DFT results

Calculations on cinnabar-type mercury selenide with r²SCAN + spin-orbit coupling (remark: The undoped crystal's own electrons and holes change the coefficient by 10 μV/K or more up to 10¹⁸ per cm³ at 900 K, and the second set's often at heavier doping and lower temperature too. Those values hang on the gap, and on giving electrons and holes the same relaxation time. r2SCAN usually makes a gap too narrow. HSE06 gives these bands a gap of 1.40 eV) yield an a-axis Seebeck coefficient α$_a$ (undoped, T = 600 K) of -276 μV K⁻¹, an a-axis Seebeck coefficient α$_a$ (undoped, T = 900 K) of -219 μV K⁻¹, an intrinsic Seebeck coefficient along the c axis at 600 K of -788 μV K⁻¹ and an intrinsic Seebeck coefficient along the c axis at 900 K of -541 μV K⁻¹.

With r²SCAN + spin-orbit coupling, we obtain for holes in Ba2HfS4 in I4/mmm (remark: The undoped crystal's own electrons and holes change the coefficient by 10 μV/K or more up to 10¹⁸ per cm³ at 900 K, and the second set's often at heavier doping and lower temperature too. Those values hang on the gap, and on giving electrons and holes the same relaxation time. r2SCAN usually makes a gap too narrow. HSE06 gives these bands a gap of 1.62 eV) a S (300 K, doping 1e+18 cm⁻³) of 607 μV K⁻¹, a S (300 K, doping 1e+19 cm⁻³) of 410 μV K⁻¹, a S (300 K, doping 1e+20 cm⁻³) of 225 μV K⁻¹ and a S (300 K, doping 1e+21 cm⁻³) of 103 μV K⁻¹.

Calculations on Ti$_4$IrAl$_5$ intermetallic in P4/mmm with r²SCAN+rVV10 yield a DOS near E$_F$ (about ±0.2 eV) of 0.749 states/eV per atom.

Calculations on Na2Pd(SO4)2 in P-1 with r²SCAN shifted to the HSE06 gap yield a 589 nm refractive index for polarization 20° off the c-axis of 1.56, a RI at 589 nm (vibration direction 28° from b) of 1.73 and a refractive index at 589 nm in a direction 25° from the a axis of 1.77.